Calculated properties

CaBSi (P-6m2) | PET-OMat-S (machine-learned potential) | unit cell volume 48.16 Å³ | number of formula units Z 1
orthorhombic Sr2Au3As (Imm2, no. 44) | r2SCAN+rVV10 | unit cell volume 295.2 Å³ | number of atoms in the cell 12
trigonal Zr2SSeTe2 (P3m1, no. 156) | HSE06+D3(BJ) | unit cell volume 151.8 Å³ | number of atoms in the cell 6 | volume per atom 25.30 Å³
1T-TiSe2 | rev-vdW-DF2 | unit cell volume (Z = 1) 64.22 Å³